First-principles data

Formula  Space group  Functional  Result
HfWO₄  Cmmm  CHGNet 0.3.0 (machine-learned potential)  unit cell volume 152.3 Å³; number of formula units Z 2; volume per atom 12.69 Å³
TiW₇  P4/mmm  r²SCAN+rVV10  unit cell volume 125.7 Å³; number of atoms in the cell 8
MgNa2SnTe4  I-4  GGA-PBEsol  unit cell volume 576.6 Å³; number of atoms in the cell 16; volume per atom 36.04 Å³
Hf₂ZnGa₃  Cmmm  r²SCAN  unit cell volume (12 atoms) 203.9 Å³
ZrC  P63/mmc  GGA-PBEsol  unit cell volume 50.88 Å³; number of formula units Z 2
Sc₃In  Pm3̄m  PET-OMAD-S (machine-learned potential)  unit cell volume (4 atoms) 88.52 Å³; volume per atom 22.13 Å³
Cu₅Co₃Ni₆  Cm  GGA-PBEsol  unit cell volume 300.0 Å³; number of formula units Z 2; volume per atom 10.71 Å³
Cu2In2Bi  P3m1  GGA-PBEsol  unit cell volume 209.9 Å³; number of atoms in the cell 10
SrSn₂Se₃  Pmc2₁  HSE  unit cell volume 344.5 Å³; number of atoms in the cell 12
HfAsSb  P4/nmm  GGA-PBEsol  unit cell volume (Z = 2) 128.7 Å³
CoAlBO₄  I4̄  r²SCAN+U  unit cell volume (14 atoms) 142.8 Å³
HfTiGe2O8  Cmmm  PET-MAD-S 1.6 (machine-learned potential)  unit cell volume (24 atoms) 249.5 Å³